Calculated properties

We ran r2SCAN+U shifted to the HSE06 gap on Li2USnCl8 (space group P-1) and found that its direct absorption edge (α = 1 μm⁻¹) is 3.20 eV, its calculated onset–gap separation (E_onset − E_gap) is 0.48 eV, its direct absorption edge (α = 10 μm⁻¹) is 4.95 eV, its 589 nm absorption coefficient due to k-conserving transitions is 0.00 per μm and its maximum theoretical PV efficiency for a 0.5-micrometer-thick absorber (direct absorption only) is 3.6 %.
We ran r2SCAN shifted to the HSE06 gap on monoclinic Ca4DyO(BO3)3 (space group Cm, no. 8) (remark: 4f levels left out) and found that its direct absorption edge (α = 1 μm⁻¹) is 6.93 eV, its calculated onset–gap separation (E_onset − E_gap) is 0.70 eV, its direct absorption edge (α = 10 μm⁻¹) is 7.60 eV, its 589 nm absorption coefficient due to k-conserving transitions is 0.00 per μm and its maximum theoretical PV efficiency for a 0.5-micrometer-thick absorber (direct absorption only) is 0.0 %.
When C14H12N2O (space group P-1) is calculated with r2SCAN+rVV10 shifted to the HSE06 gap, the direct absorption edge (α = 1 μm⁻¹) is 4.10 eV, the calculated onset–gap separation (E_onset − E_gap) is 0.38 eV, the direct absorption edge (α = 10 μm⁻¹) is 4.14 eV, the 589 nm absorption coefficient due to k-conserving transitions is 0.00 per μm and the maximum theoretical PV efficiency for a 0.5-micrometer-thick absorber (direct absorption only) is 0.2 %.
When monoclinic Cs2NaPO4 (space group P21/m, no. 11) is calculated with r2SCAN shifted to the HSE06 gap, the direct absorption edge (α = 1 μm⁻¹) is 6.87 eV, the calculated onset–gap separation (E_onset − E_gap) is 0.66 eV, the direct absorption edge (α = 10 μm⁻¹) is 7.23 eV, the 589 nm absorption coefficient due to k-conserving transitions is 0.00 per μm and the maximum theoretical PV efficiency for a 0.5-micrometer-thick absorber (direct absorption only) is 0.0 %.
When rhombohedral Ba2MgC6O6N6 (space group R-3, no. 148) is calculated with r2SCAN shifted to the HSE06 gap, the direct absorption edge (α = 1 μm⁻¹) is 5.76 eV, the calculated onset–gap separation (E_onset − E_gap) is 0.06 eV, the direct absorption edge (α = 10 μm⁻¹) is 5.86 eV, the 589 nm absorption coefficient due to k-conserving transitions is 0.00 per μm and the maximum theoretical PV efficiency for a 0.5-micrometer-thick absorber (direct absorption only) is 0.0 %.
When Ba2CuUO6 (space group I4/mmm) is calculated with r2SCAN shifted to the HSE06 gap, the direct absorption edge (α = 1 μm⁻¹) is 3.25 eV, the calculated onset–gap separation (E_onset − E_gap) is 0.10 eV, the direct absorption edge (α = 10 μm⁻¹) is 4.15 eV, the 589 nm absorption coefficient due to k-conserving transitions is 0.00 per μm and the maximum theoretical PV efficiency for a 0.5-micrometer-thick absorber (direct absorption only) is 1.9 %.
When wolframite-type nickel(II) molybdate is calculated with r2SCAN+U shifted to the HSE06 gap, the direct absorption edge (α = 1 μm⁻¹) is 3.36 eV, the calculated onset–gap separation (E_onset − E_gap) is 0.08 eV, the direct absorption edge (α = 10 μm⁻¹) is 3.58 eV, the 589 nm absorption coefficient due to k-conserving transitions is 0.00 per μm and the maximum theoretical PV efficiency for a 0.5-micrometer-thick absorber (direct absorption only) is 1.9 %.
We ran r2SCAN+rVV10 shifted to the HSE06 gap on monoclinic RbKNa2I4 (space group P2/m, no. 10) and found that its direct absorption edge (α = 1 μm⁻¹) is 4.80 eV, its calculated onset–gap separation (E_onset − E_gap) is 0.02 eV, its direct absorption edge (α = 10 μm⁻¹) is 5.65 eV, its 589 nm absorption coefficient due to k-conserving transitions is 0.00 per μm and its maximum theoretical PV efficiency for a 0.5-micrometer-thick absorber (direct absorption only) is 0.0 %.
We ran r2SCAN+rVV10 shifted to the HSE06 gap on orthorhombic Li2CuIBr2 (space group Cmc21, no. 36) and found that its direct absorption edge (α = 1 μm⁻¹) is 4.17 eV, its calculated onset–gap separation (E_onset − E_gap) is 0.07 eV, its direct absorption edge (α = 10 μm⁻¹) is 5.11 eV, its 589 nm absorption coefficient due to k-conserving transitions is 0.00 per μm and its maximum theoretical PV efficiency for a 0.5-micrometer-thick absorber (direct absorption only) is 0.0 %.
When tetragonal LiBaSF (space group P4/nmm, no. 129) is calculated with r2SCAN shifted to the HSE06 gap, the direct absorption edge (α = 1 μm⁻¹) is 4.72 eV, the calculated onset–gap separation (E_onset − E_gap) is 0.10 eV, the direct absorption edge (α = 10 μm⁻¹) is 5.47 eV, the 589 nm absorption coefficient due to k-conserving transitions is 0.00 per μm and the maximum theoretical PV efficiency for a 0.5-micrometer-thick absorber (direct absorption only) is 0.0 %.
We ran r2SCAN shifted to the HSE06 gap on CaSi6N8 (space group Imm2) and found that its direct absorption edge (α = 1 μm⁻¹) is 4.89 eV, its calculated onset–gap separation (E_onset − E_gap) is 0.45 eV, its direct absorption edge (α = 10 μm⁻¹) is 5.50 eV, its 589 nm absorption coefficient due to k-conserving transitions is 0.00 per μm and its maximum theoretical PV efficiency for a 0.5-micrometer-thick absorber (direct absorption only) is 0.0 %.
When tetragonal Rb2NaScBr6 (space group I4/m, no. 87) is calculated with r2SCAN+rVV10 shifted to the HSE06 gap, the direct absorption edge (α = 1 μm⁻¹) is 4.77 eV, the calculated onset–gap separation (E_onset − E_gap) is 0.11 eV, the direct absorption edge (α = 10 μm⁻¹) is 4.88 eV, the 589 nm absorption coefficient due to k-conserving transitions is 0.00 per μm and the maximum theoretical PV efficiency for a 0.5-micrometer-thick absorber (direct absorption only) is 0.0 %.
When tetragonal NaInSnS4 (space group I-4, no. 82) is calculated with r2SCAN+rVV10 shifted to the HSE06 gap, the direct absorption edge (α = 1 μm⁻¹) is 3.25 eV, the calculated onset–gap separation (E_onset − E_gap) is 0.07 eV, the direct absorption edge (α = 10 μm⁻¹) is 3.88 eV, the 589 nm absorption coefficient due to k-conserving transitions is 0.00 per μm and the maximum theoretical PV efficiency for a 0.5-micrometer-thick absorber (direct absorption only) is 2.5 %.
When beta-La2WO6 (space group P212121, no. 19) is calculated with r2SCAN shifted to the HSE06 gap, the direct absorption edge (α = 1 μm⁻¹) is 4.84 eV, the calculated onset–gap separation (E_onset − E_gap) is 0.07 eV, the direct absorption edge (α = 10 μm⁻¹) is 5.01 eV, the 589 nm absorption coefficient due to k-conserving transitions is 0.00 per μm and the maximum theoretical PV efficiency for a 0.5-micrometer-thick absorber (direct absorption only) is 0.0 %.
We ran r2SCAN+rVV10 shifted to the HSE06 gap on triclinic C8H12FN7O3 (space group P-1, no. 2) and found that its direct absorption edge (α = 1 μm⁻¹) is 4.14 eV, its calculated onset–gap separation (E_onset − E_gap) is 0.05 eV, its direct absorption edge (α = 10 μm⁻¹) is 4.67 eV, its 589 nm absorption coefficient due to k-conserving transitions is 0.00 per μm and its maximum theoretical PV efficiency for a 0.5-micrometer-thick absorber (direct absorption only) is 0.0 %.
When tetragonal FeWO4Cl (space group P4/nmm, no. 129) is calculated with r2SCAN+U+rVV10 shifted to the HSE06 gap, the direct absorption edge (α = 1 μm⁻¹) is 3.67 eV, the calculated onset–gap separation (E_onset − E_gap) is 0.05 eV, the direct absorption edge (α = 10 μm⁻¹) is 3.87 eV, the 589 nm absorption coefficient due to k-conserving transitions is 0.00 per μm and the maximum theoretical PV efficiency for a 0.5-micrometer-thick absorber (direct absorption only) is 0.7 %.